Crystal	Symmetry	Case	Functional	Remark	Result	expt.
ZrPt5Ga2	I4/mmm	-	r²SCAN	-	enthalpy of formation -0.85 eV/atom	-
Cs2RbCrO4	P21	-	r2SCAN+U	the magnetic order is undecided	maximum local magnetic moment 0.78 Bohr magnetons; magnetization 0.07 T; FM stabilisation energy against the most favourable competing order 0.0 meV per magnetic atom	-
Mo5Si2P	Fmmm	-	PBE	-	net magnetic moment μ 0.00 μB/atom	-
PtNaCsP2	Cmcm, no. 63	-	r2SCAN+rVV10	without LO-TO splitting	highest phonon wavenumber at q = 0 (without LO–TO splitting) 512 cm^-1	-
Co7Ni	P4/nmm	-	r²SCAN	-	computed band gap 0.00 eV	-
Pa3Ir3Sb4	I-43d	-	r2SCAN+rVV10	-	volume per atom 22.2 Å3/atom	-
WO3	P4/nmm	-	HSE06	-	computed minimum direct band gap 1.74 eV	WO3 (P21/c): smallest direct gap 3.5 eV (direct optical gap, photoelectrochemical)
BaSrS2	R-3m	compare: mixture	LDA against the same mixture	-	energy above the competing phase assemblage in the local-density approximation 12 meV atom⁻¹	-
Ruddlesden-Popper Al2La2SrO7	I4/mmm, no. 139	-	HSE06	-	computed band gap 4.40 eV	-
half-Heusler FeTiSb	-	transition: Curie	PBE force theorem	-	θCW (magnetic force theorem) 424 K; force-theorem magnon bandwidth 231 meV; spin-wave stiffness constant (magnetic force theorem) 732 meV Å²	-
CdS2C2N2	C2/m, no. 12	-	HSE06	-	computed band gap 4.18 eV	-
Ag2CsPS4	C2, no. 5	-	PBEsol	-	ρ 3.99 g/cm3	-